Computed values

Within r2SCANh, BrIn (Cmcm, No. 63) is found to have a cell volume V of 262.6 Å³, a number of atoms in the cell of 8 and a volume per atom of 32.83 Å³.
Within PBE+U, Cr7ErO12 (Im-3, No. 204) is found to have a cell volume V (Z = 2) of 417.6 Å³ and a volume per atom of 10.44 Å³.
NiSiZr (P-62m, No. 189) was studied in r2SCAN+rVV10+SOC, where its cell volume V (Z = 3) equals 132.9 Å³ and its volume per atom equals 14.77 Å³.
Hf4BN3 (R-3m) was studied in r²SCAN, where its cell volume V (hexagonal axes, Z = 3) equals 292.6 Å³ and its volume per atom equals 12.19 Å³.
FeO6V2 (P21/c, No. 14) was studied in r2SCAN+U, where its cell volume V (Z = 8) equals 1003 Å³.
Within r²SCAN, Mg7Cd2Fe21O39N (Cm) is found to have a cell volume V (Z = 2) of 1526 Å³ and a volume per atom of 10.90 Å³.
GaIn3La2 (Fmmm, No. 69) was studied in r²SCAN, where its cell volume V equals 1358 Å³, its number of formula units Z equals 8 and its volume per atom equals 28.30 Å³.
Al4RhRu3 (Im-3m, No. 229) was studied in GGA-PBEsol, where its cell volume V equals 210.5 Å³ and its number of formula units Z equals 2.
Within EAM (force field), TiW2 (P-3m1, No. 164) is found to have a cell volume V (3 atoms) of 49.93 Å³ and a volume per atom of 16.64 Å³.
Within GGA-PBEsol, AgInC4N4 (P-43m) is found to have a cell volume V (Z = 1) of 254.3 Å³.
Within PET-OMAD-S (machine-learned potential), AlB2-type CaSi2 is found to have a cell volume V of 59.35 Å³ and a number of atoms in the cell of 3.
Br2NbO4Ta (P21/m, No. 11) was studied in r2SCAN+rVV10, where its cell volume V equals 274.1 Å³ and its number of formula units Z equals 2.
CaO6Pb2W (C2/m, No. 12) was studied in GGA-PBEsol, where its cell volume V equals 280.0 Å³, its number of atoms in the cell equals 20 and its volume per atom equals 14.00 Å³.
Bi2OSe2 (P4/nmm, No. 129) was studied in r2SCAN+D4, where its cell volume V equals 239.7 Å³ and its number of atoms in the cell equals 10.
Within GGA-PBEsol, Fe2Ta (P63/mmc, No. 194) is found to have a cell volume V (12 atoms) of 147.8 Å³.
Within GGA-PBEsol, Al4BaPd2Y (Amm2, No. 38) is found to have a cell volume V of 336.4 Å³, a number of formula units Z of 2 and a volume per atom of 21.02 Å³.
Within PBEsol+D3(BJ), PuRh3 (R-3m, No. 166) (remark: doubtful: a missing or small moment may come from starting with too little spin, or none) is found to have a cell volume V (hexagonal axes, Z = 3) of 176.4 Å³.
NiRu (P4/mmm, No. 123) was studied in GGA-PBE, where its cell volume V equals 24.91 Å³ and its number of atoms in the cell equals 2.
Within r2SCAN+rVV10, 1T-HfSe2 (P-3m1) is found to have a cell volume V of 75.65 Å³ and a number of atoms in the cell of 3.
STe3W2 (P-3m1, No. 164) was studied in rev-vdW-DF2, where its cell volume V equals 280.9 Å³, its number of formula units Z equals 2 and its volume per atom equals 23.41 Å³.
CoNiSi2Ti2 (R3m, No. 160) was studied in GGA-PBEsol, where its cell volume V (hexagonal axes, Z = 3) equals 257.6 Å³.
AlB2-type YB2 (P6/mmm) was studied in GGA-PBEsol, where its cell volume V equals 35.49 Å³ and its number of formula units Z equals 1.
Within r²SCAN, ZrNi2Si2 (I4/mmm) is found to have a cell volume V (Z = 2) of 135.6 Å³.
Within r2SCAN+rVV10, S8TaW3 (P-6m2, No. 187) is found to have a cell volume V of 221.7 Å³ and a number of formula units Z of 1.